DFT results

Crystal  Space group  Case  Theory  Remark  Result
Hg2CdTeSe2  Cmc21  -  r2SCAN+rVV10  without LO-TO splitting  highest optical phonon frequency at Γ 187 cm-1
ordered Mg0.4Cd0.6S0.8Te0.2  No. 160  -  HISS  -  computed VBM–CBM gap 1.58 eV
titanium monoxide (TiO)  No. 6  -  r2SCAN+U  -  worst-axis resistivity scaling figure of merit ρ0 × λ 215 ×10⁻¹⁶ Ω m²
NpAlMgO6  No. 163  -  r2SCAN  -  computed lowest direct energy gap with spin–orbit effects 0.84 eV
Ga3Cu3Mg  No. 148  -  r2SCAN  -  colour parameter L* 77; CIELAB a* -1; CIE 1976 b* coordinate -8; metric chroma C*ab 8
CrAl2InSe6  No. 15  -  r2SCAN  -  elastic modulus c11 98.9 GPa; elastic modulus c12 40.3 GPa; elastic modulus c13 40.9 GPa; elastic modulus c22 106 GPa; elastic modulus c23 46.4 GPa; elastic modulus c33 110 GPa
MoNi4Pt4  I4/mmm  -  r2SCAN  -  bulk modulus K 235 GPa
Sn3Ba4O10  No. 139  K at the Ba position (K(Ba)), Wyckoff 4e, x = 0, y = 0, z = 0.3  r2SCAN with HSE06 band edges  -  (0/-) level relative to the valence band maximum 0.71 eV; (0/-) level's depth below the conduction band minimum 2.42 eV
In4Rh2Y3  No. 174  -  r2SCAN  -  cell volume per atom 22.4 Å³/atom
I-42d CuGaSe2(101) on I-42d ZnGeP2(101), fit 2  -  -  r2SCAN+rVV10 with dielectric-dependent hybrid r2SCAN band edges  this method missed its lab check  valence band offset Ev(CuGaSe2) − Ev(ZnGeP2) -0.25 eV; conduction band offset Ec(CuGaSe2) − Ec(ZnGeP2) -0.80 eV
Ga2Sc  No. 191  -  r2SCAN  -  colour parameter L* 78; CIELAB a* 2; CIE 1976 b* coordinate -2; metric chroma C*ab 2
Fe3CaSi2  No. 191  -  r2SCAN  -  absorptive part of the interband relative permittivity at 3 eV 11; absorptive part of the interband relative permittivity at 5 eV 6.5
Al3GaN3As  No. 6  -  r2SCAN  -  cell volume per atom 13.1 Å³/atom
Ag3Tb2CsSe5  No. 63  -  r2SCAN+rVV10  4f moments left out  net spin moment 0.00 μB per atom
TiTlLiF6  No. 149  +1.5% biaxial strain parallel to (0001)  r2SCAN  -  computed minimum direct band gap 3.740 eV
Hf3FeMn2Sb6  No. 162  -  LAK  doubtful: it includes the strain energy of another functional's geometry  E_f -0.23 eV atom⁻¹